{"compound": "SrCuTeF", "space_group": "P4/nmm", "method": "HSE", "calculated minimum vertical gap between the valence and conduction bands [eV]": 2.52}
{"compound": "Pt5YSb", "space_group": "P4/mmm", "method": "r²SCAN", "number of 4d electrons per yttrium atom in filled states": 2.2, "E_F-referenced center of mass of the occupied Y 4d partial DOS [eV]": -3.78, "number of 5d electrons per platinum atom in filled states": 9.0, "E_F-referenced center of mass of the occupied Pt 5d partial DOS [eV]": -3.53, "number of 5s electrons per antimony atom in filled states": 1.5, "E_F-referenced center of mass of the occupied Sb 5s partial DOS [eV]": -11.06}
{"compound": "Zn2MgTeO6", "space_group": "C2/c", "method": "r²SCAN", "one-dimensional r.m.s. amplitude of vibration of magnesium atoms at 298 K [angstrom]": 0.090, "one-dimensional r.m.s. amplitude of vibration of zinc atoms at 298 K [angstrom]": 0.092, "one-dimensional r.m.s. amplitude of vibration of tellurium atoms at 298 K [angstrom]": 0.067, "one-dimensional r.m.s. amplitude of vibration of oxygen atoms at 298 K [angstrom]": 0.091}
{"compound": "PaOCl2", "space_group": "Pbam", "system": "at 300 K", "method": "r²SCAN", "C_V [MJ/(m³ K)]": 1.60}